According to r2SCAN meta-GGA, Cs₃SrPb₂F₉ (P3̄m1, no. 164) has a field gradient Vzz (Sr) of 0.006 ×10²¹ V/m², a field gradient's asymmetry (Sr) of 0.00, a quadrupole coupling size (Sr) of 0.046 MHz, a highest NQR line (Sr) of 0.008 MHz, a field gradient Vzz (Pb) of 0.029 ×10²¹ V/m² and a field gradient's asymmetry (Pb) of 0.00.
At the r²SCAN+rVV10 level, GeSi2Se6 (C2/c) shows a field gradient Vzz (Ge) of -2.04 ×10²¹ V/m², a field gradient's asymmetry (Ge) of 0.14, a quadrupole coupling size (Ge) of 9.68 MHz, a highest NQR line (Ge) of 1.61 MHz, a field gradient Vzz (Si) of -1.19 ×10²¹ V/m² and a field gradient's asymmetry (Si) of 0.85.
At the r²SCAN+rVV10 level, YAgP₂S₆ (P3̄1c, no. 163) shows a field gradient Vzz (S) of 17.5 ×10²¹ V/m², a field gradient's asymmetry (S) of 0.15, a quadrupole coupling size (S) of 29.3 MHz and a highest NQR line (S) of 14.7 MHz.
According to r2SCAN meta-GGA, Fe2Ni2Ga (R-3m) has a field gradient Vzz (Ga) of 0.76 ×10²¹ V/m², a field gradient's asymmetry (Ga) of 0.01, a quadrupole coupling size (Ga) of 3.13 MHz and a highest NQR line (Ga) of 1.56 MHz.
At the r2SCAN meta-GGA level, NiIr (C2/m) shows a field gradient Vzz (Ni) of 2.36 ×10²¹ V/m², a field gradient's asymmetry (Ni) of 0.67, a quadrupole coupling size (Ni) of 9.23 MHz and a highest NQR line (Ni) of 4.95 MHz.
According to r2SCAN meta-GGA, olivine-type Mn₂SiSe₄ has a field gradient Vzz (Si) of -0.59 ×10²¹ V/m² and a field gradient's asymmetry (Si) of 0.25.
According to r2SCAN meta-GGA, LaNiCuAl₂ (P4/nmm, no. 129) has a field gradient Vzz (La) of 7.84 ×10²¹ V/m², a field gradient's asymmetry (La) of 0.00, a quadrupole coupling size (La) of 39.1 MHz, a highest NQR line (La) of 8.37 MHz, a field gradient Vzz (Ni) of -0.04 ×10²¹ V/m² and a field gradient Vzz (Cu) of 0.67 ×10²¹ V/m².
At the r²SCAN+rVV10 level, Ba₂NpS₆ (P4₂/nmc, no. 137) shows a field gradient Vzz (Ba) of 6.60 ×10²¹ V/m², a field gradient's asymmetry (Ba) of 0.37, a quadrupole coupling size (Ba) of 37.7 MHz and a highest NQR line (Ba) of 19.3 MHz.
At the r²SCAN+rVV10 level, Tl₄SF₂ (Cmcm, no. 63) shows a field gradient Vzz (S) of 0.42 ×10²¹ V/m², a field gradient's asymmetry (S) of 0.55, a quadrupole coupling size (S) of 0.706 MHz, a highest NQR line (S) of 0.370 MHz, a field gradient Vzz (F) of 1.92 ×10²¹ V/m² and a field gradient's asymmetry (F) of 0.26.
According to r2SCAN meta-GGA, Mg₃Ru₂Ga₃ (P6̄2m, no. 189) has a field gradient Vzz (Mg) of 1.87 ×10²¹ V/m², a field gradient's asymmetry (Mg) of 0.31, a quadrupole coupling size (Mg) of 9.01 MHz, a highest NQR line (Mg) of 2.66 MHz, a field gradient Vzz (Ru) of -3.58 ×10²¹ V/m² and a field gradient's asymmetry (Ru) of 0.00.
According to r2SCAN meta-GGA, BaMg₂Ag₂ (I4/mmm, no. 139) has a field gradient Vzz (Ba) of -2.81 ×10²¹ V/m², a field gradient's asymmetry (Ba) of 0.00, a quadrupole coupling size (Ba) of 16.1 MHz, a highest NQR line (Ba) of 8.03 MHz, a field gradient Vzz (Mg) of 0.54 ×10²¹ V/m² and a field gradient's asymmetry (Mg) of 0.00.
According to r2SCAN meta-GGA, SrIr2GeSi (I4mm) has a field gradient Vzz (Sr) of -5.63 ×10²¹ V/m², a field gradient's asymmetry (Sr) of 0.00, a quadrupole coupling size (Sr) of 41.5 MHz, a highest NQR line (Sr) of 6.92 MHz, a field gradient Vzz (Ge) of 3.25 ×10²¹ V/m² and a field gradient's asymmetry (Ge) of 0.00.
According to r2SCAN meta-GGA, PdAg₇ (Fm3̄m, no. 225) has a field gradient Vzz (Pd) of 0.00 ×10²¹ V/m².
According to r2SCAN meta-GGA, CaAuInGa (C2/m, no. 12) has a field gradient Vzz (Ca) of 1.82 ×10²¹ V/m², a field gradient's asymmetry (Ca) of 0.67, a quadrupole coupling size (Ca) of 1.80 MHz, a highest NQR line (Ca) of 0.366 MHz, a field gradient Vzz (In) of -6.11 ×10²¹ V/m² and a field gradient's asymmetry (In) of 0.29.
According to r2SCAN meta-GGA, NbMo₃ (P4/mmm, no. 123) has a field gradient Vzz (Nb) of -0.84 ×10²¹ V/m², a field gradient's asymmetry (Nb) of 0.00, a quadrupole coupling size (Nb) of 6.53 MHz and a highest NQR line (Nb) of 1.09 MHz.
According to r2SCAN meta-GGA, Y2SnSi (Amm2) has a field gradient Vzz (Sn) of -14.3 ×10²¹ V/m², a field gradient's asymmetry (Sn) of 0.35, a field gradient Vzz (Si) of -2.97 ×10²¹ V/m² and a field gradient's asymmetry (Si) of 0.05.
At the r2SCAN meta-GGA level, LaTiRh (P4/nmm, no. 129) shows a field gradient Vzz (La) of 1.35 ×10²¹ V/m², a field gradient's asymmetry (La) of 0.00, a quadrupole coupling size (La) of 6.75 MHz, a highest NQR line (La) of 1.45 MHz, a field gradient Vzz (Ti) of 3.39 ×10²¹ V/m² and a field gradient's asymmetry (Ti) of 0.00.
At the r²SCAN+rVV10 level, C₁₆H₁₀CdCl₂N₁₀S₂ (P1̄, no. 2) shows a field gradient Vzz (Cl) of 35.0 ×10²¹ V/m², a field gradient's asymmetry (Cl) of 0.19, a quadrupole coupling size (Cl) of 69.1 MHz and a highest NQR line (Cl) of 34.8 MHz.
At the r2SCAN meta-GGA level, ZrTiInN (P3̄m1, no. 164) shows a field gradient Vzz (Zr) of 2.96 ×10²¹ V/m², a field gradient's asymmetry (Zr) of 0.00, a quadrupole coupling size (Zr) of 12.6 MHz, a highest NQR line (Zr) of 3.78 MHz, a field gradient Vzz (Ti) of 1.80 ×10²¹ V/m² and a field gradient's asymmetry (Ti) of 0.00.
At the r2SCAN meta-GGA level, RbFeIrAs₂ (I4̄m2, no. 119) shows a field gradient Vzz (As) of 5.99 ×10²¹ V/m², a field gradient's asymmetry (As) of 0.55, a quadrupole coupling size (As) of 45.0 MHz and a highest NQR line (As) of 23.6 MHz.
According to r²SCAN+rVV10, Sr₆IrZn (C2/m, no. 12) has a field gradient Vzz (Zn) of 0.81 ×10²¹ V/m², a field gradient's asymmetry (Zn) of 0.57, a quadrupole coupling size (Zn) of 2.39 MHz and a highest NQR line (Zn) of 0.679 MHz.
At the r²SCAN+rVV10 level, C₆H₄N₁₀S₂Zn (C2/c, no. 15) shows a field gradient Vzz (Zn) of -4.52 ×10²¹ V/m², a field gradient's asymmetry (Zn) of 0.95, a quadrupole coupling size (Zn) of 13.3 MHz, a highest NQR line (Zn) of 3.56 MHz, a field gradient Vzz (S) of 20.0 ×10²¹ V/m² and a field gradient's asymmetry (S) of 0.12.
At the r2SCAN meta-GGA level, Ag₇InF₁₂ (R3̄, no. 148) shows a field gradient Vzz (In) of -3.38 ×10²¹ V/m², a field gradient's asymmetry (In) of 0.00, a quadrupole coupling size (In) of 63.1 MHz and a highest NQR line (In) of 10.5 MHz.
According to r2SCAN meta-GGA, MoCr2PtN (P4/mmm) has a field gradient Vzz (Mo) of -14.8 ×10²¹ V/m², a field gradient's asymmetry (Mo) of 0.00, a quadrupole coupling size (Mo) of 7.89 MHz, a highest NQR line (Mo) of 2.37 MHz, a field gradient Vzz (Cr) of -3.52 ×10²¹ V/m² and a field gradient's asymmetry (Cr) of 0.48.
At the r2SCAN meta-GGA level, Sr₂Cu₆Ge₂P₃ (I4/mmm, no. 139) shows a field gradient Vzz (Sr) of 1.00 ×10²¹ V/m², a field gradient's asymmetry (Sr) of 0.00, a quadrupole coupling size (Sr) of 7.36 MHz, a highest NQR line (Sr) of 1.23 MHz, a field gradient Vzz (Ge) of 11.1 ×10²¹ V/m² and a field gradient's asymmetry (Ge) of 0.00.
At the r²SCAN+U level, Ca₂AgCoF₈ (Cmmm, no. 65) shows a field gradient Vzz (Ag) of 4.60 ×10²¹ V/m², a field gradient's asymmetry (Ag) of 0.41, a field gradient Vzz (Ca) of 2.12 ×10²¹ V/m², a field gradient's asymmetry (Ca) of 0.53, a quadrupole coupling size (Ca) of 2.09 MHz and a highest NQR line (Ca) of 0.435 MHz.
At the r2SCAN meta-GGA level, ZrAgB (Cmcm, no. 63) shows a field gradient Vzz (B) of 0.43 ×10²¹ V/m², a field gradient's asymmetry (B) of 0.24, a quadrupole coupling size (B) of 0.423 MHz and a highest NQR line (B) of 0.214 MHz.
At the r²SCAN+rVV10 level, Gd₂SiI₂ (P3̄m1, no. 164) shows a field gradient Vzz (I) of 1.38 ×10²¹ V/m², a field gradient's asymmetry (I) of 0.08, a quadrupole coupling size (I) of 23.0 MHz and a highest NQR line (I) of 6.89 MHz.
According to r2SCAN meta-GGA, LiPbF3 (R3c) has a field gradient Vzz (Li) of 0.025 ×10²¹ V/m², a field gradient's asymmetry (Li) of 0.00, a quadrupole coupling size (Li) of 0.024 MHz, a highest NQR line (Li) of 0.012 MHz, a field gradient Vzz (Pb) of -10.5 ×10²¹ V/m² and a field gradient's asymmetry (Pb) of 0.00.
According to r2SCAN meta-GGA, La₂ZnIrO₆ (R3̄, no. 148) has a field gradient Vzz (La) of 11.0 ×10²¹ V/m², a field gradient's asymmetry (La) of 0.34, a quadrupole coupling size (La) of 54.9 MHz, a highest NQR line (La) of 11.6 MHz, a field gradient Vzz (Zn) of 1.88 ×10²¹ V/m² and a field gradient's asymmetry (Zn) of 0.25.
At the r2SCAN meta-GGA level, ScMnCu4Zn2 (P4/mmm) shows a field gradient Vzz (Sc) of -0.35 ×10²¹ V/m², a field gradient's asymmetry (Sc) of 0.00, a quadrupole coupling size (Sc) of 1.85 MHz, a highest NQR line (Sc) of 0.396 MHz, a field gradient Vzz (Mn) of 1.09 ×10²¹ V/m² and a field gradient's asymmetry (Mn) of 0.00.
At the r²SCAN+rVV10 level, CuSc₅Te₈ (F4̄3m, no. 216) shows a field gradient Vzz (Cu) of 0.00 ×10²¹ V/m².